First-principles data

[r2SCAN with HSE06 band edges] rhombohedral Ba4Nb2TeO12 (R3m, no. 160), Fe-on-Nb substitution (Fe_Nb), Wyckoff site 3a, x = 0, y = 0, z = 0.29: trap level E_t − E_v (0/1-) = 1.37 eV, trap depth E_c − E_t (0/1-) = 3.06 eV, trap level E_t − E_v (1-/2-) = 1.40 eV, trap depth E_c − E_t (1-/2-) = 3.03 eV, trap level E_t − E_v (2-/4-) = 3.20 eV, trap depth E_c − E_t (2-/4-) = 1.23 eV
[r2SCAN meta-GGA] Chevrel-phase CeMo6Se8 (R-3, no. 148): D_calc = 7.07 g/cm^3